Computed values

At the r2SCAN meta-GGA level, Sc2PtCu (P4/mmm) shows an interband ε2 (3 eV) of 5.2 and an interband ε2 (5 eV) of 12.
According to r2SCAN+rVV10, orthorhombic Ba6Au2Zn (Fmmm) has an interband ε2 (0.5 eV) of 17, an interband ε2 (0.75 eV) of 21, an interband ε2 (1 eV) of 26, an interband ε2 (1.25 eV) of 26, an interband ε2 (1.5 eV) of 16 and an interband ε2 (2 eV) of 7.7.
According to r2SCAN meta-GGA, Nb5Ga4 (P63/mcm) has an interband ε2 (3 eV) of 17 and an interband ε2 (5 eV) of 11.
At the r2SCAN meta-GGA level, GdMo2Al4 (I4/mmm) shows an interband ε2 (0.5 eV) of 52, an interband ε2 (0.75 eV) of 49, an interband ε2 (1 eV) of 30, an interband ε2 (1.25 eV) of 24, an interband ε2 (1.5 eV) of 23 and an interband ε2 (2 eV) of 17.
At the r2SCAN meta-GGA level, tetragonal La2AgIn (P4/mmm) shows an interband ε2 (0.5 eV) of 36, an interband ε2 (0.75 eV) of 27, an interband ε2 (1 eV) of 42, an interband ε2 (1.25 eV) of 36, an interband ε2 (1.5 eV) of 25 and an interband ε2 (2 eV) of 18.
According to r2SCAN meta-GGA, tetragonal Co5Pt4 (I4/mmm) has an interband ε2 (0.5 eV) of 99, an interband ε2 (0.75 eV) of 62, an interband ε2 (1 eV) of 52, an interband ε2 (1.25 eV) of 47, an interband ε2 (1.5 eV) of 35 and an interband ε2 (2 eV) of 26.
At the r2SCAN meta-GGA level, La12Ni6Te (Im-3) shows an interband ε2 (0.5 eV) of 82, an interband ε2 (0.75 eV) of 57, an interband ε2 (1 eV) of 41, an interband ε2 (1.25 eV) of 29, an interband ε2 (1.5 eV) of 24 and an interband ε2 (2 eV) of 17.
According to r2SCAN meta-GGA, antiperovskite Ni3PdN has an interband ε2 (3 eV) of 10 and an interband ε2 (5 eV) of 7.1.